Calculated properties

| crystal | symmetry | method | density of electronic states g(E) within roughly 0.2 eV on either side of the Fermi level [states/eV per atom] | mean Fermi speed [10⁵ m/s] |
|---|---|---|---|---|
| YPtAs | P-6m2, hexagonal | HSEsol | 0.303 | 6.322 |